## Na3CrH6 (R-3)
r²SCAN results
valence-band effective DOS at 300 K: 6.2e+21 cm⁻³
energy separation to the next valence band of the same spin: 0.00 eV
energy spacing ΔE between the α- and β-spin valence-band tops: 0.65 eV

## manganese iron indium oxide (MnFeIn2O6) (Pmmn, No. 59)
r²SCAN+U results
crystal density: 6.18 g/cm³
energy above the lowest-energy combination of other phases: 5 meV/atom

## L21 Rh2CuSn
BLYP results
lattice constant a: 6.331 Å
experimental value: a = 6.146 Å (Heusler)

## CaAgBi intermetallic (P63mc, No. 186)
HSE results
calculated direct band gap: 0.17 eV
calculated E_gap with SO coupling: 0.00 eV

## K2MnGeBr6 (R-3)
r²SCAN+U+rVV10 results
density-of-states mass of conduction electrons: 0.96 mₑ
conduction-band effective DOS at 300 K: 2.4e+19 cm⁻³
spacing of the two lowest conduction bands in the spin channel of the CBM: 0.40 eV
hole effective mass m_p*: 1.6 mₑ
hole DOS mass m_dh: 2.2 mₑ
valence-band effective DOS at 300 K: 8.2e+19 cm⁻³

## amorphous Hf70La30 oxynitride with 50% N
r²SCAN+rVV10 results
remark: a learned potential made the glass; this method failed its lab check; its conductivities tend to be low
Allen–Feldman thermal conductivity κ_AF at T = 600 K: 0.871 W m-1 K-1

## barium copper chromium fluoride (Ba2Cu2CrF12) (P-1, No. 2)
r²SCAN+U results
occupation n_5p per Ba atom: 6.0
barium 5p band centre (filled states only, valence band top at zero): -9.68 eV
occupation n_3d per Cu atom: 9.1
copper 3d band centre (filled states only, valence band top at zero): -2.73 eV
occupation n_3d per Cr atom: 3.7
chromium 3d band centre (filled states only, valence band top at zero): -3.61 eV

## SeS (C2)
r²SCAN+rVV10 and r²SCAN results
frequency of the strongest Raman-active phonon: 244 cm-1
area percentage of the strongest Raman peak: 35
Raman efficiency (strongest line): 15000 ×10⁻⁹ per cm per sr
total Raman scattering efficiency: 42000 ×10⁻⁹ per cm per sr
⟨ε_∞⟩: 6.64

## trizinc divanadate (Zn3V2O8) (C2/c, No. 15)
r²SCAN results
thermal-expansion term (dE_g/dT)_TE at 300 K: 0.08 meV/K
lattice expansion contribution to the zero-point renormalization of the band gap: 8 meV
thermal expansion contribution to the band gap renormalization at 300 K (including zero-point expansion): 25 meV

## lanthanum tin bismuth nitride (La4SnBiN) (Cmcm, No. 63)
r²SCAN+rVV10 results
2p-projected local density of states at the Fermi level per eV per nitrogen atom: 0.073

## copper plutonium tin sulfide (CuPuSnS3) (P21/m, No. 11)
r²SCAN results
atomic volume: 23.0 Å³ per atom

## Mg4Au6InHg (P2/m)
rev-vdW-DF2 results
remark: doubtful: it includes the strain energy of another functional's geometry
formation energy per atom: -0.44 eV per atom